DFT results

Calculations on ordered CdGeAs0.5P1.5 [C2] with r²SCAN + SOC yield a ΔSO of 0.14 eV, a magnitude of the valence-band spin splitting of 3 meV, a spin-splitting coefficient αVB of 0.26 eV Å, a spin-splitting energy ΔE (CB) of 0.00 meV and a conduction-band spin-splitting coefficient α of 0.17 eV Å. With r²SCAN + SOC, we obtain for La3YZr4O14 [R-3m] a ΔSO of 0.078 eV, a magnitude of the valence-band spin splitting of 0.00 meV, a spin-splitting coefficient αVB of 0.00 eV Å, a spin-splitting energy ΔE (CB) of 0.00 meV and a conduction-band spin-splitting coefficient α of 0.00 eV Å. Calculations on zincblende magnesium monosulfide with r²SCAN + SOC yield a ΔSO of 0.082 eV, a magnitude of the valence-band spin splitting of 0.00 meV and a spin-splitting energy ΔE (CB) of 0.00 meV. Calculations on LiZnSb [F-43m] with r²SCAN + SOC yield a ΔSO of 0.68 eV, a magnitude of the valence-band spin splitting of 0.00 meV and a spin-splitting energy ΔE (CB) of 0.00 meV.